First-principles data

1. SnS₂ in Fd-3m: DFT (LDA) cell volume (Z = 16) 1099 Å³
2. CaCu2O3 in Pmmn: SevenNet-0 (machine-learned potential) unit cell volume 152.7 Å³, number of formula units Z 2
3. Cu₃Co₄Ni₅ in Pmm2: EAM (force field) unit cell volume (12 atoms) 134.3 Å³
4. Ca2SrWO6 in C2/m: DFT-HSE06 volume of the conventional unit cell 280.6 Å³, number of formula units Z 2
5. Ce2RhPt4Si3 in Ibam: DFT-r2SCAN volume of the conventional unit cell (40 atoms) 720.8 Å³
6. C₇H₇NO₃ in P-1: r²SCAN+rVV10 unit cell volume 338.8 Å³, number of atoms in the cell 36
7. Hf4Fe4Ir2Rh2AlIn3 in Fmm2: N12 unit-cell volume 974.1 Å³, number of atoms in the cell 64
8. Cr₂CF₂ in P-3m1: r²SCAN+rVV10 volume of the conventional unit cell (Z = 1) 52.70 Å³
9. Cu₃VS₃Se in R3m: DFT-PBEsol unit-cell volume (hexagonal axes) 462.7 Å³, number of atoms in the cell 24
10. CsRb₂SiF₇ in P4/mbm: DFT-r2SCAN conventional cell volume (Z = 2) 378.2 Å³, volume per atom 17.19 Å³
11. beta-LiGaO₂: DFT-r2SCAN cell volume V (Z = 4) 171.5 Å³
12. SrPb5Te6 in C2/m: MACE-MPA-0 (machine-learned potential) cell volume V (24 atoms) 863.2 Å³, volume per atom 35.97 Å³